DFT results

* LiErSe2 [R-3m]: GW (G0W0@r²SCAN) (remark: 4f levels left out) calculated least direct gap 4.43 eV, quasiparticle weight at valence top 0.79, quasiparticle weight at conduction bottom 0.80
* NbPt3S3Se5 [P3m1]: r2SCAN density of states within about 0.4 eV of the Fermi level 0.293 states/eV per atom
* RbLiCoCl4 [P2_1/m]: HSE06 calculated band gap 4.50 eV
* Ca3La2N4 [P-1]: r2SCAN density 4.32 g/cm³, energy above competing phases 39 meV/atom, cohesive energy 4.87 eV/atom
* LiAc2WO6 [P2_1/c]: r²SCAN+U field gradient Vzz (W) -26.5 ×10²¹ V/m², field gradient's asymmetry (W) 0.05
* LaCoN3 [P-1]: r2SCAN net magnetic moment 0.00 μB per atom
* YNi4Sn2 [I4/mcm]: r2SCAN colour CIELAB (L*) 74, colour CIELAB (a*) 1, colour CIELAB (b*) 3, colour CIELAB (C*) 4
* Ge3Si2C [P3m1], (10-10)-plane biaxial strain: +1%: LDA lowest optical phonon at the zone centre (negative if imaginary) 75.39 cm⁻¹